Calculated properties

When KZnCrF6 in P-31c, #163 is calculated with r2SCAN+U, the convex hull distance ΔE_hull is 3 meV/atom and the density ρ is 3.28 g/cm3. When C7H6MnN4O2 in P21/c, #14 is calculated with r2SCAN+rVV10, the convex hull distance ΔE_hull is 226 meV/atom, the crystal binding energy relative to isolated atoms is 5.08 eV per atom and the density ρ is 2.04 g/cm3. We ran r2SCAN+rVV10 on K2Ca2USe6 in C2/m, #12 and found that its convex hull distance ΔE_hull is 75 meV/atom, its crystal binding energy relative to isolated atoms is 4.26 eV per atom, its density ρ is 4.24 g/cm3 and its formation energy per atom including spin-orbit coupling is -1.692 eV per atom. When CdZnTe2 in P-4m2, #115 is calculated with r2SCAN+rVV10, the convex hull distance ΔE_hull is 12 meV/atom, the crystal binding energy relative to isolated atoms is 2.52 eV per atom, the density ρ is 5.76 g/cm3 and the formation energy per atom including spin-orbit coupling is -0.505 eV per atom. We ran r2SCAN meta-GGA on KSr3RhO6 in R-3c, #167 and found that its convex hull distance ΔE_hull is 0.0 meV/atom, its crystal binding energy relative to isolated atoms is 4.81 eV per atom and its density ρ is 5.12 g/cm3. We ran r2SCAN meta-GGA on Na4BaCu3F12 in Im-3, #204 and found that its convex hull distance ΔE_hull is 25 meV/atom, its crystal binding energy relative to isolated atoms is 4.07 eV per atom and its density ρ is 4.17 g/cm3. When CsNaRhCl6 in P312 is calculated with r2SCAN+rVV10, the convex hull distance ΔE_hull is 104 meV/atom, the crystal binding energy relative to isolated atoms is 3.11 eV per atom and the density ρ is 2.71 g/cm3. We ran r2SCAN+rVV10 on RbAgGa2Br8 in P-3, #147 and found that its convex hull distance ΔE_hull is 0.0 meV/atom, its crystal binding energy relative to isolated atoms is 2.90 eV per atom and its density ρ is 4.34 g/cm3. We ran r2SCAN+U on LiTiF4 in Cmmm and found that its convex hull distance ΔE_hull is 0.0 meV/atom and its density ρ is 3.26 g/cm3. When K4Sr2TiAs4 in Cc, #9 is calculated with r2SCAN+rVV10, the convex hull distance ΔE_hull is 0.0 meV/atom, the crystal binding energy relative to isolated atoms is 3.22 eV per atom and the density ρ is 3.24 g/cm3. When Cd2OS in I-42d, #122 is calculated with r2SCAN meta-GGA, the convex hull distance ΔE_hull is 72 meV/atom, the crystal binding energy relative to isolated atoms is 2.95 eV per atom and the density ρ is 5.59 g/cm3. We ran r2SCAN+U+rVV10 on RbCaTiBr6 in C2/c and found that its convex hull distance ΔE_hull is 35 meV/atom and its density ρ is 3.40 g/cm3. When C15H10CsNO4 in P21, #4 is calculated with r2SCAN+rVV10, the convex hull distance ΔE_hull is 161 meV/atom, the crystal binding energy relative to isolated atoms is 5.39 eV per atom and the density ρ is 2.13 g/cm3. When Cu2Ti3W(PO4)6 in P1 is calculated with r2SCAN+U, the convex hull distance ΔE_hull is 42 meV/atom and the density ρ is 3.68 g/cm3. We ran r2SCAN+U on Cs2CoF6 in Fm-3m, #225 and found that its convex hull distance ΔE_hull is 0.0 meV/atom and its density ρ is 4.13 g/cm3. When KZnPuO5 in C2/c, #15 is calculated with r2SCAN meta-GGA, the convex hull distance ΔE_hull is 97 meV/atom, the crystal binding energy relative to isolated atoms is 4.60 eV per atom, the density ρ is 5.71 g/cm3 and the formation energy per atom including spin-orbit coupling is -2.206 eV per atom.